First-principles data

crystal & space group & theory & result \\
\hline
Al₂Ga₇Zn₂ & C2/m & DFT-r2SCAN & Zn 3d PDOS at E_F (states/eV/Zn atom) 0.013; Ga 4s PDOS at E_F (states/eV/Ga atom) 0.092; Ga 4p PDOS at E_F (states/eV/Ga atom) 0.27; Al 3p PDOS at E_F (states/eV/Al atom) 0.21 \\
Au₇Ag₄Pt & P-1 & DFT-r2SCAN & Pt 5d PDOS at E_F (states/eV/Pt atom) 0.29; Ag 4d PDOS at E_F (states/eV/Ag atom) 0.046; Au 5d PDOS at E_F (states/eV/Au atom) 0.071 \\
BaCu2S3 & Immm & DFT-r2SCAN & Ba 5d PDOS at E_F (states/eV/Ba atom) 0.056; Cu 3d PDOS at E_F (states/eV/Cu atom) 0.49; S 3p PDOS at E_F (states/eV/S atom) 0.59 \\
SnZn₄Ag₃Sr₂ & P-4m2 & DFT-r2SCAN & Sr 4d PDOS at E_F (states/eV/Sr atom) 0.87; Ag 4d PDOS at E_F (states/eV/Ag atom) 0.047; Zn 3d PDOS at E_F (states/eV/Zn atom) 0.007; Sn 5s PDOS at E_F (states/eV/Sn atom) 0.037; Sn 5p PDOS at E_F (states/eV/Sn atom) 0.53 \\